Computed values

## C₁₂H₁₁CdN₉O₃ (No. 5)
r2SCAN+rVV10 results
unit cell volume (144 atoms): 1581 Å³

## ZrO (P4/nmm)
HSE06 hybrid DFT results
unit cell volume (4 atoms): 50.88 Å³

## Ni₄Pt₅Zn (No. 123)
r2SCAN meta-GGA results
unit cell volume: 133.4 Å³
number of atoms in the cell: 10
volume per atom: 13.34 Å³

## ClF (P21/c)
HSE06+D3 results
unit cell volume: 171.5 Å³
number of formula units Z: 4

## SrCaLa₂ (No. 99)
r2SCAN meta-GGA results
unit cell volume: 173.5 Å³
number of formula units Z: 1

## Ir₃CdN (No. 221)
DFT (PBE) results
unit cell volume: 71.10 Å³
number of atoms in the cell: 5

## Ca2YInS4 (C2/m)
HSEsol results
unit cell volume (Z = 2): 373.0 Å³

## Sr₂MgIrO₆ (No. 225)
r2SCAN meta-GGA results
unit cell volume (Z = 4): 489.6 Å³

## K₃FeO₄ (No. 139)
MACE-MPA-0 (machine-learned potential) results
unit cell volume (Z = 2): 289.6 Å³
volume per atom: 18.10 Å³

## BaMnS₂ (No. 63)
r2SCAN+rVV10 results
unit cell volume (Z = 4): 398.7 Å³

## Rb2CaH4 (I4/mmm)
HSE06 hybrid DFT results
unit cell volume: 299.4 Å³
number of formula units Z: 2
volume per atom: 21.39 Å³

## La₂GeB₂O₈ (No. 60)
r2SCAN meta-GGA results
unit cell volume (Z = 4): 611.5 Å³

## AuAgIn (P4/nmm)
MACE-MPA-0 (machine-learned potential) results
unit cell volume: 119.5 Å³
number of formula units Z: 2
volume per atom: 19.92 Å³

## BeCN₂ (No. 119)
rev-vdW-DF2 results
unit cell volume (Z = 2): 75.92 Å³

## Hf₆CN (No. 149)
PET-OMAD-S (machine-learned potential) results
unit cell volume (8 atoms): 137.6 Å³

## hexagonal Na₃Bi (No. 194)
r2SCAN meta-GGA results
unit cell volume: 246.7 Å³
number of formula units Z: 2

## ScBr₃ (No. 148)
HSE06+D3 results
unit cell volume (hexagonal axes, 24 atoms): 765.5 Å³
volume per atom: 31.90 Å³

## t-Te
DFT-LDA results
unit cell volume (3 atoms): 92.86 Å³

## In₃TiRh₄ (No. 123)
HSE06 hybrid DFT results
unit cell volume (Z = 1): 127.0 Å³

## FeCo₄Ni₂Pd (No. 6)
DFT (PBEsol) results
unit cell volume: 88.78 Å³
number of atoms in the cell: 8

## Mg₂Li (No. 15)
r2SCAN+SOC results
unit cell volume (12 atoms): 257.2 Å³

## K₃NaVBr₆ (No. 166)
r2SCAN+U results
unit cell volume (hexagonal axes): 1119 Å³
number of formula units Z: 3

## Br₄ICl₃ (No. 44)
rev-vdW-DF2 results
unit cell volume (16 atoms): 483.0 Å³

## Ca₂RhAl₃ (No. 166)
rev-vdW-DF2 results
unit cell volume (hexagonal axes): 354.1 Å³
number of atoms in the cell: 18
volume per atom: 19.67 Å³

## K₅SrCaP₃ (No. 119)
DFT (PBE) results
unit cell volume (Z = 2): 663.8 Å³
volume per atom: 33.19 Å³

## RbAgF₂ (No. 166)
r2SCAN meta-GGA results
unit cell volume (hexagonal axes): 294.0 Å³
number of atoms in the cell: 12
volume per atom: 24.50 Å³

## NiMo₂O₇ (No. 60)
r2SCAN+U+rVV10 results
unit cell volume: 460.4 Å³
number of atoms in the cell: 40

## Cs2AgVS4 (Fddd)
HSE06 hybrid DFT results
unit cell volume (Z = 8): 2067 Å³

## Y2IrPdSi4 (Amm2)
r2SCAN meta-GGA results
unit cell volume: 287.0 Å³
number of atoms in the cell: 16
volume per atom: 17.94 Å³

## AlMoCo6 (P-6m2)
SevenNet-l3i5 (machine-learned potential) results
unit cell volume (Z = 1): 91.58 Å³
volume per atom: 11.45 Å³

## Ba₂HfTiSe₆ (No. 164)
SevenNet-l3i5 (machine-learned potential) results
unit cell volume: 280.0 Å³
number of formula units Z: 1

## La₃PdO (No. 62)
r2SCAN meta-GGA results
unit cell volume (20 atoms): 494.6 Å³